compound  method  remark  result
film of CuAu(101) on Sn-terminated orthorhombic perovskite-type SrSnO3(010)  r2SCAN+rVV10  this method failed a lab check: a work of adhesion's change between two substrates  W_sep 1.45 J/m²; W_ad (capped at 2γ_metal) 1.45 J/m²; angle of contact 88 deg
HoMg(110) [Pm-3m] deposited on TiW(110) [Fd-3m] [bcc (110)]  r2SCAN+rVV10  -  W_sep 3.07 J/m²; minimum interfacial distance 2.94 Å; contact potential difference -0.805 eV
Fe(111) [Im-3m] deposited on Cs2SnCl6(111) [Fm-3m]  r2SCAN+rVV10  this method failed a lab check: work of separation  W_sep 1.36 J/m²
Fm-3m SrCl2(110) on I-42d ZnCN2(110)  r2SCAN+rVV10  -  W_sep 0.630 J/m²; minimum interfacial distance 2.33 Å; interface dipole potential -1.43 eV
TiN(100) [Fm-3m] deposited on BaHfN2(001) [P4/nmm], lattice match 2  r2SCAN+rVV10  this method failed a lab check: work of separation  W_sep 0.614 J/m²
I-42d AgGaSe2(110) on I-42d MgGeAs2(110)  r2SCAN+rVV10  -  W_sep 1.27 J/m²; minimum distance across the interface 2.40 Å; interface dipole energy 0.25 eV
KI(100) [Fm-3m] deposited on Ba3W2O9(01-12) [R-3c]  r2SCAN+rVV10  -  W_sep 0.266 J/m²; minimum interfacial distance 2.80 Å; interface dipole potential 0.434 eV
film of In(101) on FeSi-type RhSi(001)  r2SCAN+rVV10  -  W_sep 1.86 J/m²; W_ad (capped at 2γ_metal) 1.03 J/m²; angle of contact 0 deg; interface spacing 2.15 Å
C2/c Ta2O5(110) on P-4m2 AlInP2(100) [zincblende (110)]  r2SCAN+rVV10  -  W_sep 0.824 J/m²; minimum interfacial distance 1.77 Å; interface dipole potential -1.72 eV
C2/c LaNbO4(22-1) on C2/m In2Ge2O7(110)  r2SCAN+rVV10  -  W_sep 1.48 J/m²; minimum interfacial distance 2.08 Å; interface dipole potential -0.425 eV
bilayer TiNbSe4  r2SCAN+rVV10  this method failed a lab check: work of separation  work of separation W_sep 0.352 J/m²
MoO2(101) [P4_2/mnm] deposited on CrB(021) [Cmcm]  r2SCAN+rVV10  -  W_sep 4.15 J/m²; minimum interfacial distance 1.90 Å